Simulation summary

Within PBEsol+DMFT at 600 K with U = 7.2 eV and a fixed double counting, In$_3$Pd$_8$Ni (Fmmm, orthorhombic) (u: 7.2, double counting: fixed, kelvin: 600) is found to have a magnetic-ion contribution to the states at the poorer edge of the DMFT gap (0 if there is no gap or a wide band sets it) of 0.00 %.